Calculated properties

crystal & space group & case & functional & coefficient of the T-linear term in the electronic heat capacity [mJ/(mol K²)] \\
\hline
Cr2C & #140 & on the lattice of Cr2B & PBEsol+DMFT & 7.617 \\